Calculations on PSU2 (space group R-3m) with r²SCAN+rVV10 yield a −ΔE_rxn with H2O(s) of 2.93 eV per molecule.